First-principles data

Task: estimate the r²SCAN result for the gold silver indium antimonide Au2Ag8InSb (C2/m, no. 12).
Answer: a 8.315 Å, lattice parameter b 8.247 Å, lattice parameter c 6.731 Å, volumetric mass density 11.28 g/cm3, avg. NN distance rNN 2.906 Å and lattice parameter β (conventional cell) 107.7 deg

Q: What does r²SCAN give for D019 SnTi3 (P63/mmc, no. 194) (+0.75% uniaxial strain along [0001])?
A: The a is 5.881 Å, the lattice parameter c is 4.788 Å, the volumetric mass density is 6.075 g/cm3, the avg. NN distance rNN is 2.916 Å, the shortest Ti–X distance (X in the first shell) is 2.909 Å and the maximum first-shell Ti–neighbour separation r_max is 2.972 Å.
Measurements on unstrained SnTi3 (D0_19, Ni3Sn type, P63/mmc) find a = 5.916, c = 4.764 Å. Measurements on unstrained SnTi3 (P63/mmc) find a density of 6 g/cm³.